At the HSE level, SrNdIO6 in P-31c (remark: 4f levels left out) shows a calculated energy band gap of 4.50 eV.